Calculated properties

When OsGaAl (Fdd2) is calculated with r²SCAN, the cell volume is 333.8 Å³ and the number of atoms in the cell is 24. When tetragonal NbLiSiAs (P4/nmm) is calculated with r²SCAN, the volume of the conventional unit cell (Z = 2) is 122.8 Å³ and the volume per atom is 15.35 Å³. When tetragonal MoHfS4 (P-4m2) is calculated with GGA-PBEsol, the cell volume (6 atoms) is 109.3 Å³ and the volume per atom is 18.22 Å³. We ran r²SCAN on tetragonal CaCs4F5 (I4/m) and found that its unit cell volume (20 atoms) is 575.9 Å³ and its volume per atom is 28.79 Å³. When hexagonal Ga2O3 (gallium(III) oxide) (P63/mmc) is calculated with r2SCAN+SOC, the volume of the unit cell is 101.9 Å³ and the number of formula units Z is 2. We ran r²SCAN on rhombohedral SnY2N (R-3m) and found that its volume of the conventional unit cell (hexagonal axes) is 249.2 Å³, its number of atoms in the cell is 12 and its volume per atom is 20.77 Å³. When trigonal CdMgSe2 (P3m1) is calculated with GGA-PBEsol, the cell volume V is 108.3 Å³, the number of formula units Z is 1 and the volume per atom is 27.08 Å³. We ran HSE06 on tetragonal In2CuAgS4 (I-42m) and found that its unit cell volume (Z = 2) is 366.8 Å³.